Simulation summary

| Crystal | Space group | Functional | Result |
|---|---|---|---|
| intermetallic Sr₂AgCd | #38 | HSE06 | unit cell volume (Z = 2) 278.5 Å³ |
| intermetallic HfIrNi | #63 | r2SCAN+rVV10 | unit cell volume 185.2 Å³; number of atoms in the cell 12 |
| Sc₂Ni₃Si (scandium nickel silicide) | #194 | PBEsol | unit cell volume 161.3 Å³; number of atoms in the cell 12 |
| intermetallic Na₂Au | #140 | PBE | unit cell volume 308.3 Å³; number of formula units Z 4; volume per atom 25.69 Å³ |
| fluorite-type cobalt disilicide | - | AM05 | unit cell volume 149.1 Å³; number of formula units Z 4 |
| MgAg8In2 | C2/m | SevenNet-0 (machine-learned potential) | unit cell volume (22 atoms) 417.0 Å³ |
| CsRbHOCl | P1 | r2SCAN+D3(BJ) | unit cell volume (5 atoms) 133.0 Å³ |
| Ac2MgHfO6 | P21/c | r2SCAN | unit cell volume 274.2 Å³; number of formula units Z 2 |
| AgAl7 | R-3m | r2SCAN | unit cell volume (hexagonal axes, Z = 3) 386.2 Å³ |
| intermetallic Y₅Cu₂In | #140 | r2SCAN | unit cell volume 822.7 Å³; number of formula units Z 4 |
| CdLi₂SiTe₄ | #121 | PET-OMAD-S (machine-learned potential) | unit cell volume 474.7 Å³; number of atoms in the cell 16 |
| KCsHCl | #99 | PBEsol | unit cell volume (Z = 1) 131.5 Å³ |